Simulation summary

Pt3VS4Se4 [Pm, monoclinic] by HSE06+D3 => average spacing between neighboring layers 5.467 Å